{"compound": "AgCuZnSiSe4", "space_group": "I-4", "method": "optPBE-vdW", "formation energy [eV/atom]": -0.36}
{"compound": "Cs2PdH4F10", "space_group": "P2_1/c", "method": "r²SCAN", "hole mass (at 5° from c) [m_e]": 47, "hole mass (along b) [m_e]": 48}
{"compound": "BiRhSbO6", "space_group": "P-31c", "method": "r²SCAN", "Curie temperature [K]": 85, "mean field temperature [K]": 109, "Curie Weiss temperature [K]": 109, "magnon bandwidth [meV]": 84}
{"compound": "P63/mmc La(0001) on R-3m NaHF2(01-12)", "method": "r2SCAN+rVV10", "shortest distance across [Å]": 2.55, "interface dipole [eV]": 1.47}
{"compound": "Ca3Zn2Ga4", "space_group": "C2/m", "method": "r²SCAN", "states at the Fermi level [per eV per atom]": 0.32}
{"compound": "HfAu8", "space_group": "I4/mmm", "method": "r²SCAN", "elastic constant (C11) [GPa]": 167, "elastic constant (C12) [GPa]": 136, "elastic constant (C13) [GPa]": 141, "elastic constant (C33) [GPa]": 176, "elastic constant (C44) [GPa]": 31.3, "elastic constant (C66) [GPa]": 22.4}
{"compound": "Cd0.5Zn0.5S", "space_group": "P63mc", "system": "random alloy", "method": "r2SCAN+rVV10", "volume [Å³/atom]": 22.0}
{"compound": "ferroelectric orthorhombic hafnium(IV) oxide", "system": "v_{Hf}-v_{O}", "method": "HSE", "remark": "v_Hf–v_O(-6) may not be converged; v_Hf(-4) may not be converged; v_Hf can rearrange into a lower defect", "binding energy (positive if they attract) (v_Hf(-4) + v_O(-2) → v_Hf–v_O(-6)) [eV]": -0.47}
{"compound": "Hf2Zn2In", "space_group": "P4/mbm", "method": "r²SCAN", "resistivity times mean free path along worst axis [×10⁻¹⁶ Ω m²]": 34.7}
{"compound": "4H-carborundum", "space_group": "P6_3mc", "system": "F_{C}-O_{i}", "method": "HSE", "remark": "shallow levels aren't counted", "highest stable charge [e]": 1, "lowest stable charge [e]": 0}
{"compound": "Nb4O5", "space_group": "P4_2/nmc", "system": "O 1s core level, reference: IrO2, in space group 136", "method": "r²SCAN", "binding energy from the valence band top [eV]": 530.49, "binding energy shift [eV]": 0.49, "initial state part of the shift [eV]": -0.18, "screening part of the shift [eV]": 0.67}
{"compound": "C9H22ClNO6", "space_group": "P-1", "method": "r2SCAN+rVV10", "mean Bader basin volume (C) [Å³]": 6.9, "mean Bader basin volume (H) [Å³]": 4.4, "mean Bader basin volume (O) [Å³]": 15.4, "mean Bader basin volume (N) [Å³]": 8.2, "mean Bader basin volume (Cl) [Å³]": 33.1}
{"compound": "lithium tellurate", "space_group": "P4_122", "method": "G0W0@r2SCAN (with r2SCAN's spin-orbit coupling added)", "calculated least direct gap by G0W0 with spin-orbit coupling [eV]": 5.61, "calculated excess of the least direct gap over the band gap by G0W0 with spin-orbit coupling [eV]": 0.02}
{"compound": "Ti4RhPd", "space_group": "Cmmm", "method": "r²SCAN", "interband ε2 (0.5 eV)": 78, "interband ε2 (0.75 eV)": 41, "interband ε2 (1 eV)": 34, "interband ε2 (1.25 eV)": 33, "interband ε2 (1.5 eV)": 33, "interband ε2 (2 eV)": 32}
{"compound": "GdY2N3", "space_group": "P-3m1", "method": "r²SCAN", "mean spins with what they induce (Gd) [μB]": 7}
{"compound": "ordered Ge0.0625Si0.9375(131) surface", "space_group": "P-1", "system": "outermost layer GeSi15, subsurface GeSi15, from the bulk band edges", "method": "r²SCAN", "surface electron affinity [eV]": 4.30}